Computed values

Calculations on In2Ga2AlSb5 in I-4m2 with PET-OMat-S+D3(BJ) (machine-learned potential) yield a volume of the conventional unit cell of 625.0 Å³ and a number of formula units Z of 2.